Simulation summary

Task: estimate the r2SCAN meta-GGA result for trithorium tetranitride(01-15) in R-3m, No. 166 (outermost layer N, subsurface ThN, from the bulk band edges).
Answer: surface ionization energy 3.42 eV